Task: estimate the DFT-PBEsol result for cubic PbHfO3 (Pm-3m).
Answer: volume of the unit cell 70.22 Å³ and number of atoms in the cell 5

Task: estimate the rev-vdW-DF2 result for schreibersite (Fe3P).
Answer: volume of the unit cell (32 atoms) 351.0 Å³